ilmenite-type MgGeO3 (space group R-3) by r2SCAN → elastic compliance sum S11 + S12 at 0 K 2.13 1/TPa, 0 K compliance matrix element S13 -0.57 1/TPa, 0 K compliance matrix element S33 3.58 1/TPa
quartz (silica) (space group P3221, no. 154) by r2SCAN → elastic compliance sum S11 + S12 at 0 K 10.8 1/TPa, 0 K compliance matrix element S13 -1.27 1/TPa, 0 K compliance matrix element S33 9.83 1/TPa
D019 SnFe3 (space group P63/mmc, no. 194) by r2SCAN → elastic compliance sum S11 + S12 at 0 K 4.90 1/TPa, 0 K compliance matrix element S13 -1.51 1/TPa, 0 K compliance matrix element S33 4.96 1/TPa